Calculated properties

PET-OMat-S (machine-learned potential) gives Y₂Cu₂In (Immm) a cell volume of 212.9 Å³ and a number of formula units Z of 2.
SevenNet-0 (machine-learned potential) gives Ag₃BiSe₄ (C2/m) a volume of the conventional unit cell of 383.0 Å³ and a number of atoms in the cell of 16.
DFT-LDA gives ScSnTe (P4/nmm) a volume of the unit cell (6 atoms) of 140.8 Å³.
PW91 gives bismuth-I a unit cell volume (hexagonal axes) of 220.3 Å³, a number of atoms in the cell of 6 and a volume per atom of 36.72 Å³.
mBEEF gives YFeSi (P4/nmm) a conventional cell volume of 104.7 Å³ and a number of atoms in the cell of 6.
PET-OMat-S (machine-learned potential) gives Fe₂PtNi (Pmmm) a unit cell volume of 47.00 Å³, a number of formula units Z of 1 and a volume per atom of 11.75 Å³.
rev-vdW-DF2 predicts that RbClO3 (R3m) has a volume of the unit cell (hexagonal axes) of 257.6 Å³ and a number of atoms in the cell of 15.
PET-OMat-S (machine-learned potential) predicts that La₂Ni₂Zn (Immm) has a unit cell volume of 206.4 Å³, a number of formula units Z of 2 and a volume per atom of 20.64 Å³.